Simulation summary

Compound, Symmetry, Functional, Result
yttrium zirconium fluoride YZrF₆, "Fm3̄m, No. 225", GGA-PBEsol, volume of the conventional unit cell 620.5 Å³; number of formula units Z 4
silver telluride Ag₂Te₃, "Immm, No. 71", r2SCAN+SOC, cell volume V (Z = 2) 289.1 Å³; volume per atom 28.91 Å³
Y5Pd2Tl, I4/mcm, r²SCAN, unit cell volume (32 atoms) 834.6 Å³
lithium tungsten oxide Li₇W₅O₁₆, "P1, No. 1", r2SCAN+U+rVV10, unit-cell volume 296.0 Å³; number of formula units Z 1
terbium titanium vanadium nitride TbTiVN₄, "P2₁2₁2₁, No. 19", r²SCAN, unit cell volume 366.5 Å³; number of formula units Z 4
Sb₄SeS₃I₄, "Pm, No. 6", PBE+D3(BJ), unit cell volume 351.5 Å³; number of formula units Z 1
gallium aluminum phosphide Ga₂AlP₃, "Pmm2, No. 25", GGA-PBEsol, cell volume (12 atoms) 242.9 Å³
cesium lutetium sulfide CsLuS₂, "P6₃/mmc, No. 194", GGA-PBEsol, unit cell volume (Z = 2) 213.1 Å³